First-principles data

According to r2SCAN, the 119Sn Mössbauer spectrum of Mn2CuSn2 (Pmma) has a ⟨δ⟩ relative to CaSnO3 or SnO2 of 1.86 mm/s.
According to r2SCAN, the 119Sn Mössbauer parameters of La3Mg7Sn4 (C2/m) has a ⟨δ⟩ relative to CaSnO3 or SnO2 of 1.82 mm/s.
According to r2SCAN, the 119Sn Mössbauer parameters of Ru3Sm2Sn5 (I-43m) has a ⟨δ⟩ relative to CaSnO3 or SnO2 of 1.84 mm/s.
According to r2SCAN, the 119Sn Mössbauer spectrum of InGaSn3 (P21/m) has a ⟨δ⟩ relative to CaSnO3 or SnO2 of 2.55 mm/s.
At the r2SCAN level, the 119Sn Mössbauer parameters of Mg3Sn8Sr3 (Immm) shows a ⟨δ⟩ relative to CaSnO3 or SnO2 of 2.36 mm/s.
According to r2SCAN, the 119Sn Mössbauer parameters of InPt12Sn3 (P4/mmm) has a ⟨δ⟩ relative to CaSnO3 or SnO2 of 1.42 mm/s.
According to r2SCAN, the 119Sn Mössbauer parameters of Ba2Sn3Zn5 (Ibam) has a ⟨δ⟩ relative to CaSnO3 or SnO2 of 1.98 mm/s.
According to r2SCAN, the 119Sn Mössbauer parameters of BaMg2Sn4 (Immm) has a ⟨δ⟩ relative to CaSnO3 or SnO2 of 2.25 mm/s.
According to r2SCAN, the 119Sn Mössbauer parameters of La4O2Sn3Sr2 (I4/mmm) has a ⟨δ⟩ relative to CaSnO3 or SnO2 of 1.88 mm/s.
According to r2SCAN, the 119Sn Mössbauer parameters of GaMg4Sn3Sr2 (P-4m2) has a ⟨δ⟩ relative to CaSnO3 or SnO2 of 1.90 mm/s.
According to r2SCAN, the 119Sn Mössbauer parameters of AuCuSn2Y2 (Pm) has a ⟨δ⟩ relative to CaSnO3 or SnO2 of 1.70 mm/s.
At the r2SCAN level, the 119Sn Mössbauer parameters of Remeika phase Pr3Rh4Sn13 shows a ⟨δ⟩ relative to CaSnO3 or SnO2 of 2.15 mm/s.